When Tl$_{3}$In$_{2}$Cl$_{2}$Br$_{3}$ in Cm, monoclinic is calculated with DFT-r2SCAN, the unit cell volume is 705.2 Å³, the number of atoms in the cell is 20 and the volume per atom is 35.26 Å³.
We ran PET-OMat-S (machine-learned potential) on Ca$_{3}$CdO in Pm$\bar{3}$m, cubic and found that its unit cell volume (5 atoms) is 118.3 Å³.
When Ca$_{2}$CdPBi in Cmc2$_{1}$, orthorhombic is calculated with DFT-PBEsol, the volume of the conventional unit cell (20 atoms) is 523.2 Å³ and the volume per atom is 26.16 Å³.
We ran DFT-r2SCAN on Fe$_{2}$Pd in Fd$\bar{3}$m, cubic and found that its unit cell volume is 312.7 Å³ and its number of formula units Z is 8.
We ran DFT-r2SCAN on In3AlPAs3 in P3m1 and found that its cell volume V is 210.7 Å³ and its number of formula units Z is 1.
We ran MS1 on NbAgCu$_{4}$ in F$\bar{4}$3m, cubic and found that its conventional cell volume is 313.4 Å³, its number of atoms in the cell is 24 and its volume per atom is 13.06 Å³.
When BaLaAuSi3 in Amm2 is calculated with DFT-r2SCAN, the volume of the unit cell is 585.1 Å³ and the number of formula units Z is 4.
When pyrite-type NiS$_{2}$ is calculated with BLYP, the cell volume V is 196.1 Å³ and the number of atoms in the cell is 12.
When NdCuTe$_{2}$ in P2$_{1}$/c, monoclinic is calculated with r2SCAN+rVV10, the unit cell volume (16 atoms) is 429.0 Å³.
When MnNi$_{4}$ in Immm, orthorhombic is calculated with MACE-MPA-0 (machine-learned potential), the cell volume V is 112.9 Å³, the number of atoms in the cell is 10 and the volume per atom is 11.29 Å³.
We ran DFT-PBEsol on BaMgAg2In in I-4m2 and found that its volume of the conventional unit cell (Z = 2) is 256.0 Å³.
When Sr$_{2}$Ir$_{3}$O$_{8}$ in R$\bar{3}$m, rhombohedral is calculated with DFT-r2SCAN, the unit cell volume (hexagonal axes) is 548.7 Å³, the number of atoms in the cell is 39 and the volume per atom is 14.07 Å³.
When Mg$_{2}$Rh in Pnma, orthorhombic is calculated with DFT-r2SCAN, the cell volume V is 197.4 Å³ and the number of formula units Z is 4.
We ran r2SCAN+rVV10 on AgGa(SeO$_{4}$)$_{2}$ in R$\bar{3}$, rhombohedral and found that its unit cell volume (hexagonal axes) is 436.3 Å³, its number of atoms in the cell is 36 and its volume per atom is 12.12 Å³.
We ran PET-OMat-S (machine-learned potential) on Na$_{2}$MnCl$_{4}$ in Pbam, orthorhombic and found that its unit-cell volume (Z = 2) is 325.6 Å³ and its volume per atom is 23.26 Å³.
We ran mBEEF on Ti6HfTa2In3 in Cmmm and found that its unit-cell volume is 438.2 Å³, its number of atoms in the cell is 24 and its volume per atom is 18.26 Å³.
When Pd$_{2}$InSe$_{3}$ in P$\bar{3}$m1, trigonal is calculated with DFT-r2SCAN, the unit cell volume (Z = 2) is 254.2 Å³.
When TiFePd$_{2}$ in I4/mmm, tetragonal is calculated with EAM (force field), the unit cell volume (Z = 2) is 118.6 Å³.
When CuTi(PO$_{4}$)$_{2}$ in P1, triclinic is calculated with DFT-r2SCAN, the volume of the unit cell (36 atoms) is 432.7 Å³.
When Cd3HgBi4As4 in P3m1 is calculated with DFT-r2SCAN, the unit cell volume is 322.5 Å³ and the number of atoms in the cell is 12.
When Au3AlGa2O6 in C2/m is calculated with MS-PBEl, the unit cell volume is 285.2 Å³ and the number of atoms in the cell is 24.
We ran optB88-vdW on Zr$_{2}$VCu$_{3}$ in R$\bar{3}$m, rhombohedral and found that its cell volume V (hexagonal axes) is 280.8 Å³ and its number of atoms in the cell is 18.
We ran r2SCAN+rVV10 on Ta2W2Co in I4/mmm (remark: not the ground state) and found that its unit cell volume (Z = 2) is 156.9 Å³.
When RhVO4 in Cm is calculated with DFT-r2SCAN, the volume of the conventional unit cell (Z = 6) is 365.0 Å³.
When CdFeO3 in R-3 is calculated with DFT-HSE06, the cell volume V (hexagonal axes, 30 atoms) is 315.3 Å³.
When US2O9 in P-1 is calculated with DFT-r2SCAN, the volume of the conventional unit cell is 343.9 Å³, the number of atoms in the cell is 24 and the volume per atom is 14.33 Å³.
When Ra$_{3}$BaO$_{4}$ in Cmmm, orthorhombic is calculated with DFT-r2SCAN, the volume of the conventional unit cell is 367.4 Å³ and the number of formula units Z is 2.
We ran DFT-r2SCAN on Zr$_{4}$NiCu$_{3}$ in P4/mmm, tetragonal and found that its cell volume (Z = 1) is 135.9 Å³.
When Mg$_{4}$Cl$_{3}$FAt$_{4}$ in I$\bar{4}$2m, tetragonal is calculated with PET-MAD-S 1.6+D3(BJ) (machine-learned potential), the cell volume (24 atoms) is 656.6 Å³.
We ran DFT-r2SCAN on Pd$_{3}$Ag$_{2}$ in R$\bar{3}$m, rhombohedral and found that its cell volume V (hexagonal axes, 15 atoms) is 236.5 Å³.
We ran DFT-HSE06 on LaEuPo2 in P4/mmm and found that its volume of the unit cell is 147.8 Å³ and its number of formula units Z is 1.
We ran OFR2 on Ti$_{2}$MoCu in Fm$\bar{3}$m, cubic and found that its cell volume is 235.1 Å³ and its number of formula units Z is 4.